NaBa3TaO6 in #167, Ba on the Na site, optimal growth conditions for forming the defect by r2SCAN with HSE06 band edges -> formation energy with Fermi level at valence band top (charge -1) 6.02 eV
BaAgGa2Al in #119 by DFT-r2SCAN -> states at the Fermi level per eV per atom of its element (Ba 5d) 0.47, states at the Fermi level per eV per atom of its element (Ag 4d) 0.062, states at the Fermi level per eV per atom of its element (Ga 4s) 0.034, states at the Fermi level per eV per atom of its element (Ga 4p) 0.45, states at the Fermi level per eV per atom of its element (Al 3p) 0.20
Fe4Pt6CoNi in #123, pressure: 8 GPa by DFT-PBEsol -> calculated band gap 0.0 eV
SrLuIO6 in #163 by DFT-r2SCAN -> hole mass (in the ab plane) 4.1 m_e, hole mass (along c) 8.8 m_e
Ca3P2 in C2/m by r2SCAN+rVV10 -> hole mass (at 15° from [10−1]) 0.61 m_e, hole mass (along b) 5.0 m_e, hole mass (at 11° from [101]) 7.1 m_e
K2AgAs3Se6 in #14, Ge-on-As substitution, atomic position 4e: 0.39, 0.17, 0.51 by r2SCAN+rVV10 with HSE06 band edges -> unpaired electrons (charge +1) 0.00, unpaired electrons (charge 0) 1, unpaired electrons (charge -1) 0.00
YbPtSi in #62 by DFT-r2SCAN -> calculated band gap with spin-orbit coupling 0.00 eV
BaSrZn in #216 by DFT-PBEsol -> lowest optical phonon at the zone centre (negative if imaginary) 89.87 cm⁻¹, electron-phonon coupling constant λ 0.799, electrons' mean free path at 300 K 1.939 nm
AlB2N3 in #193, 2D form, 2L by r2SCAN+rVV10 -> surface electron affinity 1.6 eV
MnGa2S4 in #121 by DFT-r2SCAN -> net moment 0.0 μB per atom
Ti3Cu3O in #227 by DFT-r2SCAN -> largest atomic moment 0.26 μB, magnetisation 0.19 T, size of the spin polarisation at Fermi level 11 %, lead of parallel spins over the best other order 12 meV per magnetic atom
Ac2FeCrO6 in #123 by r2SCAN+U shifted to the HSE06 gap -> refractive index at 589 nm (across c) 2.27, refractive index at 589 nm (along c) 2.25
Ni3RhGe4 in #6, (011) face, NSP calculation by DFT-r2SCAN -> surface energy 1.4 J/m²
film of YIr on diamond(001) by r2SCAN with HSE06 band edges (remark: this method failed its lab check) -> electron barrier 4.66 eV, hole barrier 0.64 eV
CrB-type NbB by HSEsol -> density of states within about 0.2 eV of the Fermi level 0.196 states/eV per atom, mean Fermi velocity 6.676 10⁵ m/s
Ba2Ca3Ag2 in #12 by DFT-r2SCAN -> bulk modulus 19 GPa
AgV4Se8 in #12 by DFT-r2SCAN -> net moment 0.0 μB per atom
MgBe2Te3 in #9, Te vacancy, lattice site 4a (0.36 0.23 0.63), growth environment most favourable for its incorporation by r2SCAN+rVV10 with HSE06 band edges (remark: further charges may be stable) -> formation energy with Fermi level in mid gap 3.31 eV
TlAsO3 in #148 by DFT-r2SCAN -> bulk modulus 31 GPa
Rb3Ta3O6(BO3)2 in #189 by DFT-r2SCAN -> energy above hull 0.0 meV/atom, cohesive energy 6.48 eV/atom, density 6.29 g/cm³, formation energy with spin-orbit coupling -2.847 eV/atom
NaNiIO6 in P312 by r2SCAN shifted to the HSE06 gap -> refractive index at 589 nm (across c) 2.42, refractive index at 589 nm (along c) 2.01
VNiGe in #62 by DFT-r2SCAN -> elastic constant (C44) 96.2 GPa, elastic constant (C55) 84.3 GPa, elastic constant (C66) 112 GPa
Nb9MoO25 in C2 by r2SCAN+U (remark: may be too low, without LO-TO splitting) -> highest phonon frequency 961 cm-1
ordered Cd0.5Zn0.5Se in #8 by r2SCAN+rVV10 with HSE06 band edges -> p type limit above valence band -0.36 eV, n type limit below conduction band -0.50 eV
YScMg in P4/nmm by DFT-r2SCAN -> plasma frequency 2.46 eV, rms Fermi velocity 3.03 ×10⁵ m/s, resistivity times mean free path 29.9 ×10⁻¹⁶ Ω m², lowest plasma frequency 0.87 eV, highest plasma frequency 2.95 eV, resistivity times mean free path along best axis 21.2 ×10⁻¹⁶ Ω m²
Li2ZrF6 in P-31m by DFT-PBEsol (remark: without LO-TO splitting) -> top optical phonon 574 cm⁻¹
glassy AlN, Ti-on-Al substitution, site average by DFT-r2SCAN (remark: the same calculation in HSE06 failed its lab check in oxides; a learned potential made the glass) -> transition level above valence band (+1/0) 2.15 eV, transition level above valence band (0/-1) 2.57 eV
Cs2TlCd2Cl7 in #139 by r2SCAN+rVV10 -> electron mass (in the ab plane) 0.36 m_e, electron mass (along c) 2.0 m_e
zinc-blende ZnSe, Ta_i diffusion, charge state +2, unpaired electrons: 3 by RPA+ on r2SCAN's orbitals (remark: If the spin changes on the way, to 1 unpaired electrons, the barrier in r2SCAN could be as low as 1.30 eV; this method missed its lab check) -> migration barrier (in all three dimensions) 1.81 eV
Co3O2(TeO3) in #1 by r2SCAN+U+rVV10 -> density 5.73 g/cm³, energy above competing phases 67 meV/atom, states at Fermi level 0.12 per eV per atom
Ni2Sn2Sb in #11 by DFT-r2SCAN -> permittivity at 633 nm (ε1) -9.3, permittivity at 633 nm (ε2) 28
Y6Se5S in C2/m by DFT-r2SCAN -> absorption of a small sphere in water (400 to 700 nm) 45 μm²/μm³, absorption of a small sphere in water (700 to 1350 nm) 5.7 μm²/μm³